DFT results

## CaMg₂Au₆ in Immm, No. 71
r2SCAN results
Fermi-level DOS projected onto Ca 3d orbitals (per eV per Ca atom): 0.31
Fermi-level DOS projected onto Au 5d orbitals (per eV per Au atom): 0.057

## ThZr2Co9 in R-3m, (10-11) surface
r2SCAN results
specific surface energy: 2.0 J m⁻²

## Ti₄Co₅Ni in P4/mmm, No. 123
r2SCAN results
mean Bader effective charge QB of Ti: 1.33 e
mean Bader effective charge QB of Co: -1.01 e
mean Bader effective charge QB of Ni: -0.29 e

## W₃FeS₄ in P1̄, No. 2
r2SCAN results
lattice constant a: 6.495 angstrom
b-axis length: 6.523 angstrom
unit-cell edge length c: 6.530 angstrom
volumetric mass density: 8.958 g/cm³
mean NN distance: 2.411 angstrom

## NbMnCo2 in P4/mmm
r2SCAN + SOC results
μ_orb of Co (spins ∥ c): 0.044 μ_B
Co orbital moment for magnetization along the a axis: 0.045 μ_B

## Pa₂GeAs₃ in P4̄m2, No. 115
r2SCAN results
average atomic basin volume of protactinium from Bader analysis: 20.1 Å^3
average atomic basin volume of germanium from Bader analysis: 19.6 Å^3
average atomic basin volume of arsenic from Bader analysis: 23.7 Å^3

## transjordanite (Ni₂P), H in an interstitial position
r2SCAN results
E_bind (single H interstitial): -1.30 eV
lattice volume expansion due to a single hydrogen interstitial: 4.8 Å^3
change in total magnetic moment of the cell on adding one H atom: 0.00 μ_B

## Mg₄CdS₄Te in I4/m, No. 87
SG4 results
me*: 0.33 mₑ